r²SCAN + spin-orbit coupling gives electrons in YNbPd2Sn2 (space group Pmn21) (remark: The undoped crystal's own electrons and holes change the coefficient by 10 μV/K or more up to 10¹⁹ per cm³ at 600 K and up to 10²⁰ at 900 K, and the second set's often at heavier doping and lower temperature too. Those values hang on the gap, and on giving electrons and holes the same relaxation time. HSE06 gives these bands a gap of 0.54 eV) a highest power factor normalised by the relaxation time at 300 K of 9.1 ×10¹⁰ W/(m K² s), a highest power factor normalised by the relaxation time at 600 K of 25 ×10¹⁰ W/(m K² s) and a highest power factor normalised by the relaxation time at 900 K of 39 ×10¹⁰ W/(m K² s).